DFT results

Calculations on hexagonal In5C3N (P63mc) with PET-OMat-S (machine-learned potential) yield a volume of the conventional unit cell of 309.9 Å³ and a number of formula units Z of 2. Calculations on WMoS3O (P1) with DFT (r2SCAN) yield a unit cell volume (12 atoms) of 192.1 Å³ and a volume per atom of 16.01 Å³. Calculations on monoclinic AlCa2GeAs (P21/m) with SevenNet-0 (machine-learned potential) yield a volume of the conventional unit cell (10 atoms) of 249.5 Å³. Calculations on trigonal MoKCsBr6 (P312) with r2SCAN+U+rVV10 yield a volume of the unit cell of 364.3 Å³, a number of formula units Z of 1 and a volume per atom of 40.48 Å³. With DFT (r2SCAN), we obtain for orthorhombic Sb4N6O (Pnnm) a volume of the unit cell (Z = 2) of 469.9 Å³. With rev-vdW-DF2, we obtain for hexagonal aluminum nitride (P63/mmc) a volume of the conventional unit cell of 61.83 Å³ and a number of atoms in the cell of 4. With SG4, we obtain for cubic In4Ag4TiZr3 (P-43m) a volume of the conventional unit cell of 259.6 Å³ and a number of formula units Z of 1. Calculations on SrGa2Se4 (P4/nbm) with DFT (PBE) yield a volume of the conventional unit cell of 388.2 Å³ and a number of formula units Z of 2. With r2SCAN+U, we obtain for orthorhombic V2LiO5 (Cmcm) a cell volume of 335.7 Å³, a number of formula units Z of 4 and a volume per atom of 10.49 Å³. With MACE-MPA-0 (machine-learned potential), we obtain for rhombohedral TiLi2TeO6 (R3) a cell volume V (hexagonal axes, 30 atoms) of 334.2 Å³. With AM05, we obtain for hexagonal SnZnMg (P63mc) a unit cell volume (Z = 2) of 125.5 Å³. Calculations on rock-salt cesium hydride (Fm-3m) with DFT (PBEsol) yield a cell volume V (8 atoms) of 245.5 Å³. With DFT (r2SCAN), we obtain for tetragonal Al4CuZr (I4/mmm) a cell volume V (Z = 4) of 376.1 Å³ and a volume per atom of 15.67 Å³. Calculations on AuHfN (Pmmn) with DFT (r2SCAN) yield a unit cell volume (Z = 2) of 95.76 Å³. Calculations on rhombohedral Hg2Pb2S3Te (R3m) with DFT (r2SCAN) yield a cell volume V (hexagonal axes) of 780.7 Å³ and a number of formula units Z of 3. Calculations on MgAuIn (F-43m) with MS2 yield a unit cell volume of 264.7 Å³ and a number of formula units Z of 4. With DFT (r2SCAN), we obtain for orthorhombic AgBa2Si3 (Fmmm) a conventional cell volume (Z = 8) of 1281 Å³. Calculations on GaAlS3 (Cc) with DFT (r2SCAN) yield a volume of the conventional unit cell of 439.2 Å³, a number of atoms in the cell of 20 and a volume per atom of 21.96 Å³. Calculations on cubic AlYLaZn (F-43m) with HISS yield a cell volume of 408.3 Å³ and a number of formula units Z of 4. Calculations on Mo2AuC (R3m) with HSE12s yield a unit cell volume (hexagonal axes) of 163.1 Å³ and a number of atoms in the cell of 12. Calculations on rhombohedral Al2ZnCu4Hf (R-3m) with DFT (r2SCAN) yield a unit cell volume (hexagonal axes) of 333.1 Å³ and a number of atoms in the cell of 24. With r2SCAN+U, we obtain for rhombohedral CrFe3O6 (R32) a unit cell volume (hexagonal axes, Z = 12) of 1207 Å³ and a volume per atom of 10.06 Å³. Calculations on Ca2Pd2AsP (Cm) with DFT (r2SCAN) yield a unit cell volume of 247.6 Å³ and a number of formula units Z of 2. Calculations on TaWRu4Pt2 (C2/m) with r2SCAN+SOC yield a unit cell volume of 232.9 Å³, a number of formula units Z of 2 and a volume per atom of 14.56 Å³. With DFT (PBE), we obtain for orthorhombic Rh2Sb (Pnma) a unit cell volume (12 atoms) of 197.0 Å³. Calculations on tetragonal sodium zinc arsenate (I-4) with DFT (r2SCAN) yield a unit-cell volume of 207.9 Å³ and a number of formula units Z of 2. Calculations on Lu2C2N4O (C2/c) with DFT (PBEsol) yield a unit cell volume (36 atoms) of 397.4 Å³. With DFT (r2SCAN), we obtain for orthorhombic PtEr (Pnma) a unit cell volume of 172.6 Å³, a number of atoms in the cell of 8 and a volume per atom of 21.57 Å³. With PET-OMat-S (machine-learned potential), we obtain for RbLiI2 (Immm) a cell volume V of 660.2 Å³, a number of formula units Z of 4 and a volume per atom of 41.26 Å³. Calculations on SrAgScSe3 (P21/m) with DFT (r2SCAN) yield a cell volume (Z = 2) of 293.8 Å³. With PET-OMat-S (machine-learned potential), we obtain for NaCl-type potassium bromide a cell volume V of 302.7 Å³ and a number of atoms in the cell of 8. Calculations on hexagonal Sc2B2S (P-6m2) with DFT (r2SCAN) yield a unit-cell volume (Z = 1) of 64.55 Å³.